Formula	Space group	Method	Refractive index at 589 nm (nearly perpendicular to the ab plane)	Refractive index at 589 nm (along b)	Refractive index at 589 nm (at 4° from a)
KGdSiS4	P21	r²SCAN+rVV10 shifted to the HSE06 gap	2.18	2.22	2.27